Computed values

Formula & Space group & Theory & Remark & Net moment [μB per formula unit] \\
\hline
orthorhombic TaVNiB2 & Imm2 & r²SCAN & - & 0.00 \\
orthorhombic H2O (water) & Cmc21 & HSE & - & 0.00 \\
trirutile cobalt tantalate & - & PBE+D3 & D3 may have made this false; in its own antiferromagnetic order & 0.00 \\
L21 TiCo2Al & - & LAK & doubtful & 1.00 \\
tetragonal CaNi4Ga2 & P42/mnm & r²SCAN & - & 0.00 \\
cubic Ga2ZrCl6 & Fm-3m & r²SCAN+D4 & - & 0.00 \\
monoclinic MnCoSi2 & P21 & r²SCAN & - & 2.05 \\
trigonal HoCu3Cl6 & P31m & r²SCAN & 4f moments left out & 0.00 \\
cubic LaNi & Pm-3m & r²SCAN & - & 0.00 \\
tetragonal NiMn2O4Br & P4/nmm & GGA-PBE & - & 7.00 \\
tetragonal YU2O7 & I4 & r²SCAN & the magnetic order is undecided & 1.0 \\
orthorhombic YMnIn & Amm2 & r²SCAN & the magnetic order is undecided & 0.98 \\